Q: What does HSE06 hybrid DFT give for GdMoO4F (P21/c)?
A: The ε_inf is 3.37, the index of refraction is 1.84, the linear birefringence is 0.045, the sub-bandgap reflectance is 0.087 and the electronic polarizability α_e is 10.7 Å³ per formula unit.

Q: What does HSE06 hybrid DFT give for orthorhombic Ba₂ZnHfS₅ (barium zinc hafnium sulfide) (Cmc2₁, #36)?
A: The ε_inf is 5.43, the index of refraction is 2.33, the linear birefringence is 0.194, the sub-bandgap reflectance is 0.160 and the electronic polarizability α_e is 31.5 Å³ per formula unit.

Q: What does r2SCAN meta-GGA give for orthorhombic AgRhSnS₄ (silver rhodium tin sulfide) (Imma, #74)?
A: The ε_inf is 9.88, the ionic permittivity is 3.20, the index of refraction is 3.14, the linear birefringence is 0.105, the sub-bandgap reflectance is 0.268 and the electronic polarizability α_e is 25.4 Å³ per formula unit.

Q: What does r²SCAN and r²SCAN+rVV10 give for mixed-valence perovskite CsAuCl₃?
A: The ε_inf is 9.74, the ionic permittivity is 3.85, the index of refraction is 3.12, the linear birefringence is 1.702, the sub-bandgap reflectance is 0.265 and the electronic polarizability α_e is 25.9 Å³ per formula unit.

Task: estimate the HSE06 hybrid DFT result for triclinic GeSb₄SiO₇(BO₃)₂ (P1, #1).
Answer: ε_inf 2.38, lowest zone-center optical phonon frequency 23 cm⁻¹ and frequency of the highest optical mode at the Γ point (LO–TO splitting included) 1432 cm⁻¹

Task: estimate the r2SCAN meta-GGA result for monoclinic SrTi₂O₅ (strontium titanium oxide) (C2, #5).
Answer: ε_inf 4.78, ionic permittivity 35.3, index of refraction 2.19, linear birefringence 0.111, sub-bandgap reflectance 0.139 and electronic polarizability α_e 13.0 Å³ per formula unit

Q: What does HSE06 hybrid DFT give for trigonal BaAg₂MgV₂O₈ (P3̄, #147)?
A: The ε_inf is 3.93, the index of refraction is 1.98, the linear birefringence is 0.018, the sub-bandgap reflectance is 0.109 and the electronic polarizability α_e is 22.4 Å³ per formula unit.

Q: What does r2SCAN meta-GGA give for triclinic BaAl₂SiS₆ (P1, #1)?
A: The ε_inf is 4.65, the ionic permittivity is 6.98, the index of refraction is 2.16, the linear birefringence is 0.052, the sub-bandgap reflectance is 0.134 and the electronic polarizability α_e is 30.3 Å³ per formula unit.